DFT results

r2SCAN meta-GGA gives Co3Ni7 (#12) a net magnetic moment per formula unit of 10.83 μB.

r2SCAN meta-GGA gives Sn2Ge3SiO12 (#35) a magnetic moment of 0.00 μB/formula unit.